formula, space group, theory, remark, result
lithium cobalt oxide Li3CoO4, "Cmmm, orthorhombic", r²SCAN+U, -, net moment per formula unit 0.00 μB
B2 MgPd, -, DFT (r2SCAN), -, magnetic moment per formula unit 0.00 μB
Cu2Al2TeS3, C2, hybrid DFT (HSE06), -, total spin moment 0.00 μB/formula unit
CoOs(NH3)6(SCN)6, "P-1, triclinic", r²SCAN+rVV10, -, magnetic moment per formula unit 1.00 μB
ZnBe3Te4, P-43m, r²SCAN+rVV10, -, net moment per formula unit 0.00 μB
Cu2SnSiSe4, "P3_121, trigonal", r²SCANh, -, net moment 0.00 μB/formula unit
Nb7As2S14, "P2_1, monoclinic", DFT (r2SCAN), -, total magnetic moment 0.00 μB per formula unit
Ba3La2Bi3, P63/mcm, r²SCAN+rVV10, -, magnetic moment 0.00 μB per formula unit
RbTaNb2O8, Cmc21, r²SCAN+rVV10, -, total spin moment 0.00 μB per formula unit
UIr2B2C, I4/mmm, DFT (PBE), -, net moment 1.87 μB/formula unit
Lu-V-Bi compound LuVBi2, "Cmcm, orthorhombic", r²SCAN+rVV10, -, total magnetic moment per formula unit 0.01 μB
cobalt zinc oxide Co3Zn2O8, "P6_3mc, hexagonal", vdW-DF-C09, other calculations of this phase find no net moment, magnetic moment per formula unit 3.00 μB